Simulation summary

compound, space group, case, functional, remark, defect formation energy at mid-gap [eV]
tetragonal terbium orthophosphate, I4₁/amd, "Er incorporated on the Tb sublattice (Er_Tb), optimal growth conditions for forming the defect", r2SCAN with HSE06 band edges, further charges may be stable, 0.08
tetragonal Ba₃Hf₂O₇, I4/mmm, "N incorporated on the O sublattice (N_O), 8g site at (0, 0.5, 0.1), under growth conditions most favorable to the defect", r2SCAN with HSE06 band edges, further charges may be stable, 1.19
hexagonal La₃MgAlS₇, P6₃, "Mg-on-Al antisite (Mg_Al), optimal growth conditions for forming the defect", r2SCAN with HSE06 band edges, further charges may be stable, 0.39
monazite-type bismuth(III) phosphate, -, "Mg incorporated on the Bi sublattice (Mg_Bi), optimal growth conditions for forming the defect", r2SCAN with HSE06 band edges, further charges may be stable, 0.84